HfSiSe4 (space group P-4m2) by DFT-PBEsol => cell volume (Z = 1) 132.6 Å³
Al2Ge2Se2S3 (space group No. 156) by rev-vdW-DF2 => volume of the conventional unit cell 181.9 Å³, number of formula units Z 1
PtCoO2 (space group R-3m) by PET-MAD-S 1.6 (machine-learned potential) => unit cell volume (hexagonal axes) 122.3 Å³, number of formula units Z 3
Ni3IrN (space group Pm-3m) by DFT-r2SCAN => cell volume V (Z = 1) 52.55 Å³, volume per atom 10.51 Å³